Simulation summary

formula	space group	theory	result
tetragonal TlS	I4/mcm	LDA	conventional cell volume 387.3 Å³; number of formula units Z 8
MnSiO3	P21/c	vdW-DF2	conventional cell volume 499.2 Å³; number of atoms in the cell 40
full-Heusler Cu2MnIn	-	r²SCAN	conventional cell volume 235.0 Å³; number of atoms in the cell 16; volume per atom 14.69 Å³
La2Rh4AuGe3	P-4m2	r²SCAN	conventional cell volume (Z = 1) 190.1 Å³; volume per atom 19.01 Å³
WFeIr6	P4/mmm	PBEsol	conventional cell volume (8 atoms) 111.5 Å³
Ti2GaO	P63/mmc	r²SCAN	conventional cell volume (8 atoms) 101.6 Å³
TaN	P63/mmc	PBEsol	conventional cell volume (Z = 2) 42.49 Å³
Sc6Ga2ON	Fm-3m	r²SCAN	conventional cell volume 659.6 Å³; number of formula units Z 4
KSrBr3	P4/mbm	PBE	conventional cell volume (Z = 2) 399.6 Å³
Tm4SiN3	P63/mmc	r²SCAN	conventional cell volume 250.9 Å³; number of atoms in the cell 16
K4TiO4	P-1	PBEsol	conventional cell volume (Z = 2) 336.6 Å³; volume per atom 18.70 Å³
SbTaC2	P63mc	r²SCAN	conventional cell volume (8 atoms) 157.5 Å³
CrAu8	I4/mmm	HSE06	conventional cell volume 313.4 Å³; number of formula units Z 2
Ti10Sn6Si	P-31m	r²SCAN	conventional cell volume (Z = 1) 314.3 Å³
TiMoNb2Co8	P3m1	PBEsol	conventional cell volume (Z = 1) 143.0 Å³
Zr3Ge3N8	Imm2	PET-OMat-S+D3(BJ) (machine-learned potential)	conventional cell volume 341.4 Å³; number of atoms in the cell 28; volume per atom 12.19 Å³
YIr2Sn	I4/mmm	r²SCAN+rVV10	conventional cell volume 143.7 Å³; number of atoms in the cell 8
Zr3IrAl3	Cmcm	r²SCAN	conventional cell volume 520.8 Å³; number of atoms in the cell 28
Zr2PdSb3	P-4m2	optB88-vdW	conventional cell volume (6 atoms) 136.9 Å³
Pt7SnGe2	I4/mmm	r²SCAN	conventional cell volume 328.6 Å³; number of formula units Z 2
InSc3AlN5	Cm	r²SCAN	conventional cell volume 222.2 Å³; number of formula units Z 2
NaCl-type TlBr	-	r²SCAN	conventional cell volume 298.7 Å³; number of formula units Z 4
MoSi2	Cccm	PBE	conventional cell volume 325.4 Å³; number of atoms in the cell 24
LiCu3Al4Te8	P-4	r²SCAN	conventional cell volume (16 atoms) 446.7 Å³
V2PdHgS4	P312	PET-MAD-S 1.6 (machine-learned potential)	conventional cell volume 408.1 Å³; number of atoms in the cell 24; volume per atom 17.01 Å³
Cu2O	Pn-3m	PBEsol	conventional cell volume (Z = 2) 75.36 Å³
MnCoIrSi	F-43m	r²SCAN+rVV10	conventional cell volume (16 atoms) 196.3 Å³
RbNaCuP	P21/m	MACE-MPA-0 (machine-learned potential)	conventional cell volume 215.8 Å³; number of formula units Z 2
MnFe2Rh3	P4/mmm	r²SCAN	conventional cell volume (Z = 1) 82.38 Å³
Zn2VAsO7	C2/m	SevenNet-l3i5 (machine-learned potential)	conventional cell volume (Z = 4) 552.3 Å³
HfZrPt2GaBi	I-4	PET-OMAD-S (machine-learned potential)	conventional cell volume 499.2 Å³; number of atoms in the cell 24
LiCrSe2	R3m	HSE06	conventional cell volume (hexagonal axes) 240.7 Å³; number of formula units Z 3